DFT results

At the r2SCAN level, U2PuN3 (Immm, No. 71) shows a nearest neighbours (U–N) of 2.40 Å and a nearest neighbours (Pu–N) of 2.46 Å. According to r²SCAN+rVV10, KCd4As3 (R-3m) has a nearest neighbours (Cd–As) of 2.65 Å and a nearest neighbours (K–As) of 3.37 Å.